Cu2CaAs2 [I4/mmm, No. 139]
functional: r2SCAN
volume-normalised absorption cross-section of a small spherical particle in water over 400–700 nm: 13 μm²/μm³
volume-normalised absorption cross-section of a small spherical particle in water over 700–1350 nm: 8.7 μm²/μm³

Cu3InO2 [Ibam, No. 72]
functional: PBEsol
formation enthalpy: -0.4 eV per atom

FrVS2O8 [P-3, No. 147]
functional: r2SCAN+U
valence band effective density of states Nv at 300 K: 5.6e+20 cm^-3
valence-band separation Ev1 − Ev2 within the VBM spin channel: 0.10 eV
depth of the opposite-spin valence-band top below the VBM: 1.56 eV

Ga4MgO7 [C2/c, No. 15], mobile electrons
functional: HSE06 + SOC
Seebeck coefficient at 600 K and a carrier concentration of 1e+18 cm⁻³: -444 uV/K
Seebeck coefficient at 600 K and a carrier concentration of 1e+19 cm⁻³: -251 uV/K
Seebeck coefficient at 600 K and a carrier concentration of 1e+20 cm⁻³: -92 uV/K